First-principles data

r2SCAN+rVV10 with HSE06 band edges predicts that the point defect Va_N in C15H15NO8 [P-1, #2] has a ZPL (h⁺ capture at q = -1) of 2.92 eV, a Franck–Condon relaxation energy on hole trapping by the -1 charge state of 0.39 eV, a mean phonon energy of the q → q + 1 hole-capture transition with q = -1 of 98 meV, a classical barrier for nonradiative hole capture in charge state -1 of 4.14 eV, a free-to-bound emission peak (radiative hole capture, initial q = -1) of 2.54 eV and a full width at half maximum of the emission band at 300 K for hole capture at charge -1 of 0.47 eV.
r2SCAN with HSE06 band edges gives In vacancy in CaIn2O4 [Fd-3m] a ZPL of the conduction-band-to-defect transition (initial charge state -2) of 1.23 eV, a reorganisation energy λ for electron capture by a centre of charge -2 of 1.10 eV, a mean phonon energy Eph for capture of an electron by the -2 charge state of 46 meV, a Huang–Rhys factor S (lower bound, electron capture, q = -2) of 23.9 and a classical ΔEb for nonradiative electron capture at charge -2 of 0.00 eV.
r2SCAN+rVV10 with HSE06 band edges predicts that the point defect Zr_Sc in BiScTe3 [R3m, #160] has a ZPL (h⁺ capture at q = 0) of 0.86 eV, a Franck–Condon relaxation energy on hole trapping by the 0 charge state of 0.11 eV, a free-to-bound emission peak (radiative hole capture, initial q = 0) of 0.75 eV and a full width at half maximum of the emission band at 300 K for hole capture at charge 0 of 0.17 eV.
r2SCAN with HSE06 band edges predicts that the point defect O_i in cubic perovskite SrTiO3 (remark: further charges may be stable; The perfect crystal gains by a distortion that a defect or a carrier set off in another calculation, so it is probably unstable at 0 K, and these numbers are for the undistorted form) has a ZPL (h⁺ capture at q = -2) of 1.82 eV, a Franck–Condon relaxation energy on hole trapping by the -2 charge state of 1.10 eV, a mean phonon energy of the q → q + 1 hole-capture transition with q = -2 of 43 meV, a lower-bound Huang-Rhys factor for capture of a hole by the defect with charge -2 of 25.9, a classical barrier for nonradiative hole capture in charge state -2 of 0.12 eV and a free-to-bound emission peak (radiative hole capture, initial q = -2) of 0.72 eV.
r2SCAN with HSE06 band edges predicts that the point defect W_Nb in monoclinic AlNbO4 [C2/m, #12] (remark: further charges may be stable) has a ZPL (h⁺ capture at q = 0) of 4.08 eV, a Franck–Condon relaxation energy on hole trapping by the 0 charge state of 0.86 eV, a mean phonon energy of the q → q + 1 hole-capture transition with q = 0 of 92 meV and a free-to-bound emission peak (radiative hole capture, initial q = 0) of 3.23 eV.
r2SCAN with HSE06 band edges predicts that O vacancy in BaSr2(AsO4)2 [R-3m] (site 18h at 0.16 0.84 0.56) (remark: further charges may be stable; The perfect crystal gains by a distortion that a defect or a carrier set off in another calculation, so it is probably unstable at 0 K, and these numbers are for the undistorted form) has a ZPL of the conduction-band-to-defect transition (initial charge state +2) of 3.37 eV, a reorganisation energy λ for electron capture by a centre of charge +2 of 2.84 eV, a mean phonon energy Eph for capture of an electron by the +2 charge state of 27 meV, a Huang–Rhys factor S (lower bound, electron capture, q = +2) of 106.4 and a classical ΔEb for nonradiative electron capture at charge +2 of 0.02 eV.
r2SCAN with HSE06 band edges gives the point defect N_O in double perovskite Ca3TeO6 (at (0.17, 0.18, 0.45) on a 4e lattice site) a ZPL of the conduction-band-to-defect transition (initial charge state 0) of 2.92 eV, a reorganisation energy λ for electron capture by a centre of charge 0 of 1.23 eV, a mean phonon energy Eph for capture of an electron by the 0 charge state of 57 meV, a Huang–Rhys factor S (lower bound, electron capture, q = 0) of 21.5, a classical ΔEb for nonradiative electron capture at charge 0 of 0.58 eV and a PL peak position for radiative electron capture by the 0 charge state of 1.69 eV.
r2SCAN with HSE06 band edges predicts that the point defect Lu_V in scheelite-type LuVO4 [I41/a, #88] has a ZPL of the conduction-band-to-defect transition (initial charge state -1) of 2.54 eV, a reorganisation energy λ for electron capture by a centre of charge -1 of 0.96 eV, a mean phonon energy Eph for capture of an electron by the -1 charge state of 56 meV, a Huang–Rhys factor S (lower bound, electron capture, q = -1) of 17.4, a classical ΔEb for nonradiative electron capture at charge -1 of 0.64 eV and a PL peak position for radiative electron capture by the -1 charge state of 1.57 eV.
r2SCAN+rVV10 with HSE06 band edges gives the point defect Va_Se in Bi2Se2S [R3m, #160] (3a position with (x, y, z) = (0, 0, 0.39)) (remark: further charges may be stable) a ZPL (h⁺ capture at q = 0) of 0.70 eV, a Franck–Condon relaxation energy on hole trapping by the 0 charge state of 0.35 eV, a mean phonon energy of the q → q + 1 hole-capture transition with q = 0 of 11 meV, a lower-bound Huang-Rhys factor for capture of a hole by the defect with charge 0 of 33.2, a classical barrier for nonradiative hole capture in charge state 0 of 0.09 eV and a free-to-bound emission peak (radiative hole capture, initial q = 0) of 0.35 eV.
r2SCAN with HSE06 band edges predicts that the point defect Cl_O in HfGe2O6 [C2/c, #15] (Wyckoff position 8f (0.13, 0.49, 0.95)) has a ZPL (h⁺ capture at q = -1) of 3.84 eV, a Franck–Condon relaxation energy on hole trapping by the -1 charge state of 1.31 eV, a mean phonon energy of the q → q + 1 hole-capture transition with q = -1 of 59 meV, a lower-bound Huang-Rhys factor for capture of a hole by the defect with charge -1 of 22.2, a classical barrier for nonradiative hole capture in charge state -1 of 1.22 eV and a free-to-bound emission peak (radiative hole capture, initial q = -1) of 2.53 eV.
r2SCAN with HSE06 band edges predicts that the point defect Mg_i in α-Mg2V2O7 (remark: further charges may be stable) has a ZPL (h⁺ capture at q = +1) of 2.70 eV, a Franck–Condon relaxation energy on hole trapping by the +1 charge state of 1.02 eV, a mean phonon energy of the q → q + 1 hole-capture transition with q = +1 of 79 meV, a lower-bound Huang-Rhys factor for capture of a hole by the defect with charge +1 of 12.9, a classical barrier for nonradiative hole capture in charge state +1 of 0.69 eV and a free-to-bound emission peak (radiative hole capture, initial q = +1) of 1.68 eV.
r2SCAN with HSE06 band edges gives the point defect Va_N in Mg3BN3 [P63/mmc, #194] (on the 2c lattice site with fractional coordinates 1/3, 2/3, 0.25) (remark: further charges may be stable) a ZPL of the conduction-band-to-defect transition (initial charge state +2) of 2.18 eV, a reorganisation energy λ for electron capture by a centre of charge +2 of 0.79 eV, a mean phonon energy Eph for capture of an electron by the +2 charge state of 60 meV, a Huang–Rhys factor S (lower bound, electron capture, q = +2) of 13.2, a classical ΔEb for nonradiative electron capture at charge +2 of 0.61 eV and a PL peak position for radiative electron capture by the +2 charge state of 1.39 eV.